DFT results

Cs4HSeCl (space group I4mm) by r2SCAN+rVV10 => electron mass (in the ab plane) 0.38 m_e, electron mass (along c) 0.69 m_e
L10 Ni<sub>2</sub>FeGa (space group I4/mmm, #139) by r2SCAN meta-GGA => formation energy -0.24 eV per atom
Ga7N3Sb3As (space group P1) by HSE06 hybrid DFT => formation energy -0.10 eV per atom
PtIrTe<sub>3</sub> (space group R-3m, #166) by Eliashberg theory (on r2SCAN's linear response, with PBEsol's spin-orbit correction) => Sommerfeld coefficient γ in r2SCAN, with any correction for spin-orbit coupling 9.81 mJ/(mol K²), superconducting temperature by anisotropic Eliashberg theory in r2SCAN, with any correction for spin-orbit coupling 1.7 K, electron-phonon coupling λ 0.59, superconducting temperature by isotropic Eliashberg theory 1.4 K, London penetration depth without defects in r2SCAN, with any correction for spin-orbit coupling 64 nm, coherence length without defects in r2SCAN, with any correction for spin-orbit coupling 308 nm
ScMg<sub>3</sub>AlO<sub>6</sub> (space group R3m, #160) by DFT (PBEsol) => elastic constant C13 95.57 GPa, elastic constant C33 250.5 GPa, elastic constant C44 55.05 GPa, Poisson's ratio (Hill average) 0.319, longitudinal speed of sound in a polycrystal 8.454 km/s, transverse speed of sound in a polycrystal 4.355 km/s
SrNiS<sub>2</sub>O (space group Cmcm, #63) by PBEsol+DMFT => largest lasting moment of a d shell in the paramagnet 1.062 μB, largest instantaneous moment of a d shell 1.429 μB
Zr2CuGeSi3 (space group Cmcm) by r2SCAN meta-GGA => states at the Fermi level per eV per atom of its element (Zr 4d) 0.49, states at the Fermi level per eV per atom of its element (Cu 3d) 0.099, states at the Fermi level per eV per atom of its element (Ge 4s) 0.015, states at the Fermi level per eV per atom of its element (Ge 4p) 0.13, states at the Fermi level per eV per atom of its element (Si 3p) 0.17
Ti<sub>2</sub>Ge (space group P-62m, #189) by r2SCAN meta-GGA => phonon energy below which half of the resistivity at 77 K lies 17 meV